First-principles data

crystal & symmetry & case & method & remark & calculated band gap E$_{g}$ [eV] & experiment \\
\hline
KHo2CuSe4 & Cmcm & - & HSE06 & 4f levels left out & 1.73 & - \\
Br$_{2}$Ge & Pnma, #62 & - & r2SCAN & - & 2.81 & - \\
MgPd$_{5}$Rh$_{4}$Ti$_{2}$ & P4/mmm, #123 & - & r2SCAN & - & 0.00 & - \\
rock-salt LaN & Fm-3m & - & HSEsol & - & 0.73 & - \\
K$_{3}$O$_{4}$Sb & P2/c, #13 & - & r2SCAN+rVV10 & - & 2.72 & - \\
Cl$_{6}$CuK$_{2}$Rh & Fm$\bar{3}$m, #225 & - & HSE06 & - & 1.45 & - \\
AgCrF$_{6}$Li & P312, #149 & - & HSE06 & - & 2.12 & - \\
Mg4Al3Ge4 & C2/m & - & PBEsol & - & 0.00 & - \\
TlLuOS & P-3m1 & - & HSE06 & - & 2.18 & - \\
wolframite-type InO$_{4}$V & - & - & HSE06 & - & 3.05 & - \\
antifluorite GeMg$_{2}$ & Fm$\bar{3}$m, #225 & - & HSE06 & - & 0.52 & band gap = 0.57 eV \\
GeO$_{4}$Si & P$\bar{4}$2$_{1}$m, #113 & - & HSE06@PBE & - & 4.82 & - \\
AsCl$_{2}$GaH$_{2}$ & Imm2, #44 & start: r²SCAN & GW (G₀W₀@r2SCAN) & - & 4.95 & - \\
BaBrO$_{3}$Sb & R$\bar{3}$, #148 & - & HSE06 & - & 4.16 & - \\
3C-SiC & F-43m & - & PBEsol & - & 1.24 & band gap = 2.36 eV (3C, 298 K) \\
INa & Fm$\bar{3}$m, #225 & - & HSE06 & - & 4.65 & band gap = 5.9 eV (300 K, Tl-activated scintillator) \\